Computed values

Compound	Space group	Theory	Result
shandite-type Co3InSnS2	-	r2SCAN meta-GGA	DOS effective mass md* of the conduction band 8.8 m_0; conduction-band effective DOS at 300 K 6.5e+20 cm⁻³; energy separation between the two lowest conduction bands 0.21 eV; hole mass 1.0 m_0; density of states effective mass of holes 2.3 m_0; Nv at 300 K 8.7e+19 cm⁻³
CaO2	Pna21	r2SCAN meta-GGA	DOS effective mass md* of the conduction band 8.3 m_0; conduction-band effective DOS at 300 K 6e+20 cm⁻³; energy separation between the two lowest conduction bands 0.00 eV; hole mass 5.0 m_0; density of states effective mass of holes 12 m_0; Nv at 300 K 9.8e+20 cm⁻³
TlSrCl3	Cmcm	r2SCAN+rVV10	DOS effective mass md* of the conduction band 0.56 m_0; conduction-band effective DOS at 300 K 1e+19 cm⁻³; energy separation between the two lowest conduction bands 0.88 eV; hole mass 1.7 m_0; density of states effective mass of holes 1.5 m_0; Nv at 300 K 4.8e+19 cm⁻³
V5O12	P21/c	r2SCAN+U	DOS effective mass md* of the conduction band 3.3 m_0; conduction-band effective DOS at 300 K 1.5e+20 cm⁻³; E(next same-spin CB) − E(lowest CB) 0.00 eV; separation between the spin-up and spin-down conduction band minima 0.09 eV; hole mass 9.6 m_0; density of states effective mass of holes 7.4 m_0